Simulation summary

CuAu-ordered CuInS2 by SOGGA -> frequency of the lowest Γ-point optical mode (negative values denote imaginary frequencies) 61.74 1/cm
NbRu(101) [P4/mmm] grown on SrSn2As2(0001) [R-3m] by r2SCAN+rVV10 -> ideal work of separation 1.80 J m-2, closest atomic contact across the interface 2.57 angstrom, work function difference (film minus the substrate) 0.79 eV